r²SCAN gives Ba1 Mg2 O8 P2 (R$\bar{3}$) an energy above hull of 0.0 meV/atom, a cohesive energy of 5.66 eV/atom and a density of 3.97 g/cm³.

r²SCAN gives Cu1 Ga1 Hf1 (P6$_3$/mmc) a volume of 15.9 Å³/atom.

r²SCAN+rVV10 predicts that monolayer HfSe2 on NbSe2 has a unrelaxed work of separation of 0.265 J/m², a spacing of 3.379 Å, a work function of the contact of 5.788 eV and a change of vacuum level on adding the sheet of -0.136 eV.

r²SCAN gives Bi1 O6 Sb1 Sn1 (P$\bar{3}$1c) an elastic constant (C11) of 279 GPa, an elastic constant (C12) of 133 GPa, an elastic constant (C13) of 98.4 GPa, an elastic constant (C33) of 161 GPa, an elastic constant (C44) of 73.1 GPa and an elastic constant (C15) of 19.9 GPa.

r²SCAN predicts that the 151Eu Mössbauer spectrum of EuRuOsP2 (I-4m2) has an isomer shift against EuF3 (Eu) of -10.0 mm/s, a quadrupole coupling (Eu) of -11.31 mm/s, a field gradient Vzz (Eu) of -9.00 ×10²¹ V/m² and a field gradient's asymmetry (Eu) of 0.00.

r²SCAN gives La1 Ni6 Si4 (P$\bar{6}$m2) a volume of 13.0 Å³/atom.

r²SCAN predicts that Co1 Fe2 Pt2 (C2/m) has a density of 13.9 g/cm³.

r²SCAN+U gives Ca2 Hf1 Mo1 O6 (P2$_1$/c) an elastic constant (C11) of 267 GPa, an elastic constant (C12) of 150 GPa, an elastic constant (C13) of 90.1 GPa, an elastic constant (C22) of 305 GPa, an elastic constant (C23) of 90.0 GPa and an elastic constant (C33) of 335 GPa.

r²SCAN+rVV10 with HSE06 band edges predicts that a vacant sulfur site ($\mathrm{Va_{S}}$) in ordered SrSe$_{0.75}$S$_{0.25}$ (P4/mmm) (remark: further charges may be stable) has a zero phonon line (electron capture at charge +2) of 1.75 eV and a mean phonon energy (electron capture at charge +2) of 17 meV.

HSE06 gives Cd1 Ge1 O3 (R$\bar{3}$c) a calculated smallest direct gap of 2.872 eV.

r²SCAN gives Ge6 Ir4 La1 (I$\bar{4}$2m) a reflectance (450 nm) of 46 %, a reflectance (550 nm) of 47 %, a reflectance (633 nm) of 42 % and a reflectance (650 nm) of 42 %.

r²SCAN+U gives Co4 Mg1 O8 (R3m) a net magnetic moment of 0.00 μB/atom.